Q: What does r2SCAN+U, quasi-harmonic to first order, at constant pressure, with the electrons' part, if any give for Mn3Al8O18 in R-3, no. 148?
A: The heat capacity at constant pressure at 300 K by r2SCAN+U is 478 J/(mol K).

Task: estimate the r2SCAN+U+rVV10, quasi-harmonic to first order, at constant pressure result for iron trihydroxide (Fe(OH)3) in Cc, no. 9.
Answer: heat capacity at constant pressure at 300 K by r2SCAN+U 95.9 J/(mol K)
Experiment gives Fe2O3(H2O)3 (phase not stated) a heat capacity of 47.8 cal/(mol K) (286 to 373 K).